Simulation summary

[GGA-PBEsol] ordered Sn0.25Si0.25Ge0.5 (Pmm2): unit cell volume (4 atoms) = 78.95 Å³
[HSE] Li10BaLa4Al4SiO20 (Cm): unit cell volume = 912.8 Å³, number of atoms in the cell = 80